Calculated properties

Formula; Space group; System; Functional; Result
Fe4Rh3Pd; P4/mmm; -; r²SCAN+DMFT at 600 K with a fixed double counting, paramagnetic; "paramagnet's gap by DMFT 0.0 eV; largest instantaneous local moment along one axis by DMFT 2.97 μB; paramagnet's largest lasting local moment along one axis by DMFT 2.81 μB"
hexagonal Li₃V₂Sb₄; P6₃/mmc; u: 4.9, double counting: fixed, bands: pbesol, kelvin: 600; PBEsol+DMFT at 600 K with U = 4.9 eV and a fixed double counting, paramagnetic; "paramagnet's gap by DMFT 0.0 eV; mass enhancement by DMFT 1.90; electronic heat capacity coefficient γ by DMFT, per formula unit 24.3 mJ/(mol K²); paramagnet's largest lasting local moment along one axis by DMFT 1.04 μB; largest instantaneous local moment along one axis by DMFT 2.198 μB"